DFT results

BaSbSe2F (P-1), electrons | HSE06+SOC | absolute Seebeck coefficient S(T = 900 K) at doping level N = 1e+18 cm⁻³ -636 uV/K | absolute Seebeck coefficient S(T = 900 K) at doping level N = 1e+19 cm⁻³ -439 uV/K | absolute Seebeck coefficient S(T = 900 K) at doping level N = 1e+20 cm⁻³ -252 uV/K | absolute Seebeck coefficient S(T = 900 K) at doping level N = 1e+21 cm⁻³ -112 uV/K
ordered Sr₀.₅Ca₁.₅Sn (Pmc2₁, #26), holes in the valence band | HSE06+SOC | absolute Seebeck coefficient S(T = 900 K) at doping level N = 1e+18 cm⁻³ -30 uV/K | absolute Seebeck coefficient S(T = 900 K) at doping level N = 1e+19 cm⁻³ 309 uV/K | absolute Seebeck coefficient S(T = 900 K) at doping level N = 1e+20 cm⁻³ 201 uV/K | absolute Seebeck coefficient S(T = 900 K) at doping level N = 1e+21 cm⁻³ 72 uV/K
Bi₅LaO₉ (Cm, #8), conduction electrons | r2SCAN+SOC | absolute Seebeck coefficient S(T = 900 K) at doping level N = 1e+18 cm⁻³ -680 uV/K | absolute Seebeck coefficient S(T = 900 K) at doping level N = 1e+19 cm⁻³ -483 uV/K | absolute Seebeck coefficient S(T = 900 K) at doping level N = 1e+20 cm⁻³ -285 uV/K | absolute Seebeck coefficient S(T = 900 K) at doping level N = 1e+21 cm⁻³ -106 uV/K
TiBa₂Se₄ (P2₁/m, #11), holes in the valence band | HSE06+SOC | absolute Seebeck coefficient S(T = 900 K) at doping level N = 1e+18 cm⁻³ 720 uV/K | absolute Seebeck coefficient S(T = 900 K) at doping level N = 1e+19 cm⁻³ 522 uV/K | absolute Seebeck coefficient S(T = 900 K) at doping level N = 1e+20 cm⁻³ 323 uV/K | absolute Seebeck coefficient S(T = 900 K) at doping level N = 1e+21 cm⁻³ 125 uV/K
K2C2O4·H2O (C2/c), electrons | r2SCAN+SOC (remark: The electrons are so heavy that they may hop rather than move in bands, which the calculation assumes) | absolute Seebeck coefficient S(T = 900 K) at doping level N = 1e+18 cm⁻³ -791 uV/K | absolute Seebeck coefficient S(T = 900 K) at doping level N = 1e+19 cm⁻³ -592 uV/K | absolute Seebeck coefficient S(T = 900 K) at doping level N = 1e+20 cm⁻³ -393 uV/K | absolute Seebeck coefficient S(T = 900 K) at doping level N = 1e+21 cm⁻³ -190 uV/K
Ba4YCuW2O12 (P4/mmm), holes | r2SCAN+SOC (remark: The undoped crystal's own electrons and holes change the coefficient by 10 μV/K or more up to 10²⁰ per cm³ at 300 K, up to 10²¹ at 600 K and up to 10²¹ at 900 K, and the second set's often at heavier doping and lower temperature too. Those values, of which some even have their sign reversed, hang on the gap, and on giving electrons and holes the same relaxation time. r2SCAN usually makes a gap too narrow. HSE06 gives these bands a gap of 1.37 eV) | absolute Seebeck coefficient S(T = 900 K) at doping level N = 1e+18 cm⁻³ -55 uV/K | absolute Seebeck coefficient S(T = 900 K) at doping level N = 1e+19 cm⁻³ -52 uV/K | absolute Seebeck coefficient S(T = 900 K) at doping level N = 1e+20 cm⁻³ -22 uV/K | absolute Seebeck coefficient S(T = 900 K) at doping level N = 1e+21 cm⁻³ 128 uV/K
TiLaO₂N (I2₁2₁2₁, #24), holes in the valence band | r2SCAN+SOC | absolute Seebeck coefficient S(T = 900 K) at doping level N = 1e+18 cm⁻³ 722 uV/K | absolute Seebeck coefficient S(T = 900 K) at doping level N = 1e+19 cm⁻³ 524 uV/K | absolute Seebeck coefficient S(T = 900 K) at doping level N = 1e+20 cm⁻³ 327 uV/K | absolute Seebeck coefficient S(T = 900 K) at doping level N = 1e+21 cm⁻³ 137 uV/K
NiCaF₆ (R3̄, #148), conduction electrons | r2SCAN+U+SOC (remark: The electrons are so heavy that they may hop rather than move in bands, which the calculation assumes) | absolute Seebeck coefficient S(T = 900 K) at doping level N = 1e+18 cm⁻³ -892 uV/K | absolute Seebeck coefficient S(T = 900 K) at doping level N = 1e+19 cm⁻³ -693 uV/K | absolute Seebeck coefficient S(T = 900 K) at doping level N = 1e+20 cm⁻³ -495 uV/K | absolute Seebeck coefficient S(T = 900 K) at doping level N = 1e+21 cm⁻³ -295 uV/K
Mg2HgSe3 (Cc), holes | r2SCAN+SOC | absolute Seebeck coefficient S(T = 900 K) at doping level N = 1e+18 cm⁻³ 731 uV/K | absolute Seebeck coefficient S(T = 900 K) at doping level N = 1e+19 cm⁻³ 532 uV/K | absolute Seebeck coefficient S(T = 900 K) at doping level N = 1e+20 cm⁻³ 336 uV/K | absolute Seebeck coefficient S(T = 900 K) at doping level N = 1e+21 cm⁻³ 152 uV/K
Cd₄SiS₆ (Cc, #9), holes in the valence band | HSE06+SOC | absolute Seebeck coefficient S(T = 900 K) at doping level N = 1e+18 cm⁻³ 772 uV/K | absolute Seebeck coefficient S(T = 900 K) at doping level N = 1e+19 cm⁻³ 573 uV/K | absolute Seebeck coefficient S(T = 900 K) at doping level N = 1e+20 cm⁻³ 376 uV/K | absolute Seebeck coefficient S(T = 900 K) at doping level N = 1e+21 cm⁻³ 189 uV/K
Cu₉SbAs₂S₁₂ (I4̄2m, #121), conduction electrons | r2SCAN+SOC (remark: The undoped crystal's own electrons and holes change the coefficient by 10 μV/K or more up to 10²⁰ per cm³ at 300 K, up to 10²⁰ at 600 K and up to 10²¹ at 900 K, and the second set's often at heavier doping and lower temperature too. Those values, of which some even have their sign reversed, hang on the overlap, and on giving electrons and holes the same relaxation time. r2SCAN can close a real gap. HSE06 gives these bands a gap of 0.62 eV) | absolute Seebeck coefficient S(T = 900 K) at doping level N = 1e+18 cm⁻³ 31 uV/K | absolute Seebeck coefficient S(T = 900 K) at doping level N = 1e+19 cm⁻³ 29 uV/K | absolute Seebeck coefficient S(T = 900 K) at doping level N = 1e+21 cm⁻³ -81 uV/K
C14 Al₂Hf, holes in the valence band | HSE06+SOC | absolute Seebeck coefficient S(T = 900 K) at doping level N = 1e+21 cm⁻³ 32 uV/K